Calculated properties

With r²SCAN+U, we obtain for MnO10Si4Zn (space group #130) an ab-plane effective electron mass of 0.57 m_0 and a conduction-band effective mass along c of 0.53 m_0.
Calculations on Ce2PaS6Tl2 (space group #12) with r²SCAN+rVV10 yield an effective electron mass at 12° to the [10−1] direction of 3.3 m_0, a conduction-band effective mass along b of 5.2 m_0 and an effective electron mass at 8° to the [101] direction of 12 m_0.
With r²SCAN+rVV10, we obtain for Cl6NaRb2Y (space group #14) an electron effective mass at 10° from the normal to the ab plane of 3.6 m_0, a conduction-band effective mass along b of 5.3 m_0 and an electron effective mass at 10° from the a axis of 7.2 m_0.
With r2SCAN meta-GGA, we obtain for Ba3Cu3O12Sc4 (space group #140) an ab-plane effective electron mass of 4.1 m_0 and a conduction-band effective mass along c of 1.8 m_0.
With r2SCAN meta-GGA, we obtain for Ba3O18P4V2 (space group #2) an a-axis electron effective mass of 2.3 m_0.
With r²SCAN+rVV10, we obtain for C13H12N2O (space group #2) an effective electron mass at 16° to the [111] direction of 3.1 m_0, a m_e* at 24° from the (100) plane normal of 5.0 m_0 and an effective electron mass at 16° to the [1−11] direction of 8.2 m_0.
Calculations on AgAsSe2 (space group #156) with r²SCAN+rVV10 yield an ab-plane effective electron mass of 0.12 m_0 and a conduction-band effective mass along c of 0.76 m_0.
With r²SCAN+rVV10, we obtain for C22H36CdN6O10S4 (space group P-1) an effective electron mass at 16° to the [101] direction of 2.9 m_0, an effective electron mass at 20° to the [110] direction of 6.8 m_0 and an effective electron mass at 17° to the [1−1−1] direction of 15 m_0.
Calculations on C32H28N4NiO8 (space group #2) with r²SCAN+rVV10 yield an electron effective mass at 2° from the a axis of 1.1 m_0 and a m_e* at 12° from the (010) plane normal of 22 m_0.
Calculations on Y(CN2)F (space group P21/m) with r2SCAN meta-GGA yield a conduction-band effective mass along b of 0.67 m_0, an effective electron mass at 6° to the [101] direction of 1.6 m_0 and an effective electron mass at 4° to the [10−1] direction of 2.7 m_0.
With r2SCAN meta-GGA, we obtain for CaO4Tc (space group #88) an ab-plane effective electron mass of 2.4 m_0 and a conduction-band effective mass along c of 48 m_0.
Calculations on F4GeK2 (space group #63) with r2SCAN meta-GGA yield a conduction-band effective mass along c of 0.34 m_0, a conduction-band effective mass along b of 6.0 m_0 and an a-axis electron effective mass of 8.6 m_0.
Calculations on Ca2MnN4Tc (space group #59) with r2SCAN meta-GGA yield a conduction-band effective mass along b of 0.67 m_0, an a-axis electron effective mass of 0.83 m_0 and a conduction-band effective mass along c of 1.2 m_0.
With r²SCAN+rVV10, we obtain for C9H5O5Re (space group P-1) an effective electron mass along a direction 4° from [010] of 4.6 m_0, an effective electron mass at 29° to the [1−11] direction of 6.4 m_0 and an effective electron mass at 5° to the [10−1] direction of 17 m_0.
Calculations on Cs3Sc2NpTe6 (space group C2/m) with r²SCAN+rVV10 yield an electron effective mass in a direction tilted 6 degrees from the c axis of 0.84 m_0 and an electron effective mass perpendicular to that direction of 0.59 m_0.
Calculations on NpPu2Rb3S6 (space group #12) with r²SCAN+rVV10 yield a conduction-band effective mass along b of 7.6 m_0 and an a-axis electron effective mass of 7.7 m_0.
Calculations on Al2BeN4Si (space group #121) with r2SCAN meta-GGA yield an ab-plane effective electron mass of 0.33 m_0 and a conduction-band effective mass along c of 0.54 m_0.
Calculations on CuOSSb (space group #129) with r2SCAN meta-GGA yield an ab-plane effective electron mass of 0.25 m_0 and a conduction-band effective mass along c of 0.54 m_0.
With r²SCAN+U, we obtain for LaMo2O6 (space group #4) a conduction-band effective mass along b of 29 m_0 and an effective electron mass at 5° to the [101] direction of 32 m_0.
With r²SCAN+rVV10, we obtain for C6H4O2NCl (space group #2) an effective electron mass at 16° to the [10−1] direction of 1.5 m_0, an effective electron mass at 24° to the [1−11] direction of 3.6 m_0 and an effective electron mass along a direction 15° from [010] of 12 m_0.
With r2SCAN meta-GGA, we obtain for Mo4Na5O16Tb (space group #88) an ab-plane effective electron mass of 4.0 m_0 and a conduction-band effective mass along c of 7.6 m_0.
Calculations on Pr4O4Se3 (space group Amm2) with r2SCAN meta-GGA yield an a-axis electron effective mass of 0.098 m_0, a conduction-band effective mass along b of 1.8 m_0 and a conduction-band effective mass along c of 3.4 m_0.
Calculations on BiK2MoO8P (space group #73) with r2SCAN meta-GGA yield an a-axis electron effective mass of 1.9 m_0, a conduction-band effective mass along b of 5.3 m_0 and a conduction-band effective mass along c of 9.4 m_0.
Calculations on AgF6O2SSb (space group #14) with r2SCAN meta-GGA yield an a-axis electron effective mass of 19 m_0 and a conduction-band effective mass along b of 25 m_0.
Calculations on AlBi2BrCl4Te2 (space group #15) with r²SCAN+rVV10 yield a conduction-band effective mass along b of 0.12 m_0 and a conduction-band effective mass along c of 0.25 m_0.
With r²SCAN+U, we obtain for CuFeO7P2 (space group #1) an electron effective mass at 36° from the normal to the ab plane of 2.6 m_0 and an electron effective mass at 34° from the a axis of 17 m_0.
With r2SCAN meta-GGA, we obtain for AgC2Rb (space group #123) an ab-plane effective electron mass of 1.0 m_0 and a conduction-band effective mass along c of 0.35 m_0.
With r2SCAN meta-GGA, we obtain for Ba2CmTaO6 (space group #148) an ab-plane effective electron mass of 1.0 m_0 and a conduction-band effective mass along c of 0.92 m_0.
Calculations on C4H14I6N2Pb (space group #14) with r²SCAN+rVV10 yield a conduction-band effective mass along b of 0.33 m_0, a conduction-band effective mass along c of 0.33 m_0 and an electron effective mass perpendicular to the bc plane of 27 m_0.
With r²SCAN+rVV10, we obtain for CdCl5K2Na (space group #36) an a-axis electron effective mass of 0.43 m_0, a conduction-band effective mass along b of 0.58 m_0 and a conduction-band effective mass along c of 0.59 m_0.
With r²SCAN+rVV10, we obtain for Br6Na2Pa (space group #136) an ab-plane effective electron mass of 20 m_0.
With r²SCAN+U+rVV10, we obtain for AgI4KMn (space group #82) an ab-plane effective electron mass of 0.57 m_0 and a conduction-band effective mass along c of 0.87 m_0.